Computed values

Task: estimate the r²SCAN result for La₂Fe₅Co₁₂ in R3̄m.
Answer: energy above hull 126 meV/atom, cohesive energy 4.63 eV/atom, states at Fermi level 0.81 per eV per atom, unenhanced Sommerfeld coefficient 36.1 mJ/(mol K²) and density 8.16 g/cm³

Q: What does r²SCAN+rVV10 give for Cs₃La₂PaSe₆ in C2/m?
A: The energy above hull is 15 meV/atom, the cohesive energy is 4.72 eV/atom, the states at Fermi level is 0.53 per eV per atom, the unenhanced Sommerfeld coefficient is 15.0 mJ/(mol K²), the density is 5.51 g/cm³ and the formation energy with spin-orbit coupling is -1.901 eV/atom.

Q: What does r²SCAN give for CaSn₅ in P6/mmm?
A: The energy above hull is 123 meV/atom, the cohesive energy is 3.22 eV/atom, the states at Fermi level is 0.44 per eV per atom, the unenhanced Sommerfeld coefficient is 6.18 mJ/(mol K²), the density is 6.43 g/cm³ and the formation energy with spin-orbit coupling is -0.150 eV/atom.

Task: estimate the r²SCAN result for HfNi₅Sb in P4/mmm.
Answer: energy above hull 112 meV/atom, cohesive energy 4.84 eV/atom, states at Fermi level 0.49 per eV per atom, unenhanced Sommerfeld coefficient 8.05 mJ/(mol K²), density 10.05 g/cm³ and formation energy with spin-orbit coupling -0.249 eV/atom

Task: estimate the r²SCAN result for ZrVAl₆ in P4/mmm.
Answer: energy above hull 34 meV/atom, cohesive energy 4.39 eV/atom, states at Fermi level 0.26 per eV per atom, unenhanced Sommerfeld coefficient 4.80 mJ/(mol K²) and density 3.96 g/cm³

Q: What does r²SCAN give for YZrZn3 in Cmcm?
A: The energy above hull is 49 meV/atom, the cohesive energy is 3.20 eV/atom, the states at Fermi level is 0.77 per eV per atom, the unenhanced Sommerfeld coefficient is 9.00 mJ/(mol K²) and the density is 6.43 g/cm³.

Task: estimate the r²SCAN result for Sc₂CuAu₂ZnAl₂ in P4̄m2.
Answer: energy above hull 57 meV/atom, cohesive energy 4.02 eV/atom, states at Fermi level 0.21 per eV per atom, unenhanced Sommerfeld coefficient 4.00 mJ/(mol K²), density 8.41 g/cm³ and formation energy with spin-orbit coupling -0.608 eV/atom

Q: What does r²SCAN give for CaPdAu in Imma?
A: The energy above hull is 2 meV/atom, the cohesive energy is 3.95 eV/atom, the states at Fermi level is 0.29 per eV per atom, the unenhanced Sommerfeld coefficient is 2.07 mJ/(mol K²), the density is 9.56 g/cm³ and the formation energy with spin-orbit coupling is -0.763 eV/atom.

Task: estimate the r²SCAN result for Sc₈Ru₂Ga in Imm2.
Answer: energy above hull 28 meV/atom, cohesive energy 4.73 eV/atom, states at Fermi level 0.73 per eV per atom, unenhanced Sommerfeld coefficient 18.9 mJ/(mol K²) and density 4.62 g/cm³

Task: estimate the r²SCAN result for BaAgSi₃ in I4mm.
Answer: energy above hull 111 meV/atom, cohesive energy 3.98 eV/atom, states at Fermi level 0.23 per eV per atom, unenhanced Sommerfeld coefficient 2.70 mJ/(mol K²) and density 5.20 g/cm³

Q: What does r²SCAN give for Ca₃Au₇Sn₄ in Imm2?
A: The energy above hull is 22 meV/atom, the cohesive energy is 3.63 eV/atom, the states at Fermi level is 0.36 per eV per atom, the unenhanced Sommerfeld coefficient is 11.9 mJ/(mol K²), the density is 10.42 g/cm³ and the formation energy with spin-orbit coupling is -0.550 eV/atom.

Task: estimate the r²SCAN result for Pd₁₂Pt₃Zn in P4/mmm.
Answer: energy above hull 13 meV/atom, cohesive energy 4.33 eV/atom, states at Fermi level 1.45 per eV per atom, unenhanced Sommerfeld coefficient 54.7 mJ/(mol K²), density 13.45 g/cm³ and formation energy with spin-orbit coupling -0.106 eV/atom